DFT results

Compound	Symmetry	Method	Result
Mg₈PtZn₂	C2/m, no. 12	r²SCAN	unscreened plasma energy of free electrons 5.99 eV; least unscreened plasma energy over polarisations 5.59 eV; lowest plasmon 11.67 eV; plasmonic quality −ε1/ε2 at 633 nm 1.1; sunlight absorbed by an opaque piece 22 %; daylight through a 10 nm film 18 %
Sc₄Ru₂CuGa	R3̄m, no. 166	r²SCAN	unscreened plasma energy of free electrons 4.51 eV; least unscreened plasma energy over polarisations 4.27 eV; lowest plasmon 13.55 eV; sunlight absorbed by an opaque piece 44 %; daylight through a 10 nm film 29 %; width of hyperbolic range 0.00 eV
Ba₂PdO₄	I4/mmm, no. 139	r²SCAN	unscreened plasma energy of free electrons 3.06 eV; least unscreened plasma energy over polarisations 0.50 eV; lowest plasmon 2.30 eV; interband onset 0.42 eV; width of clear window above plasmon 0.00 eV; sunlight absorbed by an opaque piece 66 %
Sc₃Te₂Se₂	C2/m, no. 12	r2SCAN+rVV10	unscreened plasma energy of free electrons 2.90 eV; least unscreened plasma energy over polarisations 2.62 eV; lowest plasmon 1.11 eV; width of clear window above plasmon 0.00 eV; sunlight absorbed by an opaque piece 69 %; daylight through a 10 nm film 53 %
CuAl	P4/mmm	r²SCAN	unscreened plasma energy of free electrons 7.58 eV; least unscreened plasma energy over polarisations 7.15 eV; lowest plasmon 16.88 eV; plasmonic quality −ε1/ε2 at 633 nm 0.86; sunlight absorbed by an opaque piece 23 %; daylight through a 10 nm film 14 %
Sr₂Au₂Sb	C2/m, no. 12	r2SCAN+rVV10	unscreened plasma energy of free electrons 2.31 eV; least unscreened plasma energy over polarisations 1.23 eV; lowest plasmon 11.44 eV; sunlight absorbed by an opaque piece 57 %; daylight through a 10 nm film 33 %; width of hyperbolic range 0.07 eV
Y6C2Te3Se	C2/m	r²SCAN	unscreened plasma energy of free electrons 2.54 eV; least unscreened plasma energy over polarisations 1.72 eV; lowest plasmon 15.99 eV; sunlight absorbed by an opaque piece 68 %; daylight through a 10 nm film 47 %; width of hyperbolic range 0.11 eV
Ta₃NbW₂	P4/mmm, no. 123	r²SCAN	unscreened plasma energy of free electrons 6.94 eV; least unscreened plasma energy over polarisations 5.39 eV; lowest plasmon 23.33 eV; plasmonic quality −ε1/ε2 at 633 nm 0.19; sunlight absorbed by an opaque piece 35 %; daylight through a 10 nm film 27 %
Rh₅Cu	P4/mmm, no. 123	r²SCAN	unscreened plasma energy of free electrons 7.03 eV; least unscreened plasma energy over polarisations 6.36 eV; lowest plasmon 8.90 eV; plasmonic quality −ε1/ε2 at 633 nm 1.2; sunlight absorbed by an opaque piece 18 %; daylight through a 10 nm film 12 %
HfCu₂Zn₁₀	Fmmm, no. 69	r²SCAN	unscreened plasma energy of free electrons 5.29 eV; least unscreened plasma energy over polarisations 4.75 eV; lowest plasmon 13.14 eV; plasmonic quality −ε1/ε2 at 633 nm 0.16; sunlight absorbed by an opaque piece 35 %; daylight through a 10 nm film 23 %
Pd₄Pt₅Ga₄	I4/m, no. 87	r²SCAN	unscreened plasma energy of free electrons 3.79 eV; least unscreened plasma energy over polarisations 3.59 eV; plasmonic quality −ε1/ε2 at 633 nm 0.28; sunlight absorbed by an opaque piece 38 %; daylight through a 10 nm film 24 %; width of hyperbolic range 0.00 eV
TiCo4Ge6	I-42m	r²SCAN	unscreened plasma energy of free electrons 2.70 eV; least unscreened plasma energy over polarisations 2.29 eV; lowest plasmon 18.82 eV; sunlight absorbed by an opaque piece 51 %; daylight through a 10 nm film 23 %; width of hyperbolic range 0.00 eV
HfTaMn	Imma, no. 74	r²SCAN	unscreened plasma energy of free electrons 3.55 eV; least unscreened plasma energy over polarisations 3.02 eV; lowest plasmon 19.08 eV; sunlight absorbed by an opaque piece 41 %; daylight through a 10 nm film 15 %; width of hyperbolic range 0.00 eV
Co₂MnSn	Fm3̄m, no. 225	r²SCAN	unscreened plasma energy of free electrons 5.23 eV; lowest plasmon 14.90 eV; sunlight absorbed by an opaque piece 49 %; daylight through a 10 nm film 22 %; mean interband ε2 from 800 to 2500 nm 7.2
ScMg2Al	Cmcm	r²SCAN	unscreened plasma energy of free electrons 3.74 eV; least unscreened plasma energy over polarisations 3.37 eV; lowest plasmon 12.91 eV; plasmonic quality −ε1/ε2 at 633 nm 0.38; sunlight absorbed by an opaque piece 39 %; daylight through a 10 nm film 24 %
Ca₂PtGeSi₂	Fmmm, no. 69	r²SCAN	unscreened plasma energy of free electrons 3.19 eV; least unscreened plasma energy over polarisations 2.20 eV; lowest plasmon 14.59 eV; sunlight absorbed by an opaque piece 56 %; daylight through a 10 nm film 32 %; width of hyperbolic range 0.00 eV
Zn₇Al₆	R3̄m, no. 166	r²SCAN	unscreened plasma energy of free electrons 8.48 eV; least unscreened plasma energy over polarisations 8.42 eV; lowest plasmon 14.12 eV; plasmonic quality −ε1/ε2 at 633 nm 2.5; sunlight absorbed by an opaque piece 10 %; daylight through a 10 nm film 9 %
PdPtGa	Pnma, no. 62	r²SCAN	unscreened plasma energy of free electrons 4.63 eV; least unscreened plasma energy over polarisations 3.16 eV; lowest plasmon 18.54 eV; plasmonic quality −ε1/ε2 at 633 nm 0.24; sunlight absorbed by an opaque piece 39 %; daylight through a 10 nm film 24 %
La₃Pd₂Cu	P4/mmm, no. 123	r²SCAN	unscreened plasma energy of free electrons 4.29 eV; least unscreened plasma energy over polarisations 3.77 eV; lowest plasmon 10.72 eV; sunlight absorbed by an opaque piece 44 %; daylight through a 10 nm film 27 %; width of hyperbolic range 0.00 eV
Ba₂BiSb₂	P4/mbm, no. 127	r2SCAN+rVV10	unscreened plasma energy of free electrons 2.98 eV; least unscreened plasma energy over polarisations 2.34 eV; lowest plasmon 10.46 eV; sunlight absorbed by an opaque piece 53 %; daylight through a 10 nm film 33 %; width of hyperbolic range 0.00 eV
Sc₂NbRu₅Si₂	P4/mbm, no. 127	r²SCAN	unscreened plasma energy of free electrons 2.66 eV; least unscreened plasma energy over polarisations 2.06 eV; lowest plasmon 20.61 eV; sunlight absorbed by an opaque piece 49 %; daylight through a 10 nm film 15 %; width of hyperbolic range 0.00 eV
BaMg₉In₂	I4₁/amd, no. 141	r²SCAN	unscreened plasma energy of free electrons 3.04 eV; least unscreened plasma energy over polarisations 2.62 eV; lowest plasmon 10.44 eV; plasmonic quality −ε1/ε2 at 633 nm 0.78; sunlight absorbed by an opaque piece 26 %; daylight through a 10 nm film 17 %
Y6SnS5	C2/m	r²SCAN	unscreened plasma energy of free electrons 3.94 eV; least unscreened plasma energy over polarisations 3.73 eV; lowest plasmon 17.30 eV; sunlight absorbed by an opaque piece 47 %; daylight through a 10 nm film 53 %; width of hyperbolic range 0.00 eV
La₆AsP₂Se₃	C2/m, no. 12	r2SCAN+rVV10	unscreened plasma energy of free electrons 3.78 eV; least unscreened plasma energy over polarisations 3.54 eV; lowest plasmon 1.52 eV; width of clear window above plasmon 0.53 eV; sunlight absorbed by an opaque piece 58 %; daylight through a 10 nm film 71 %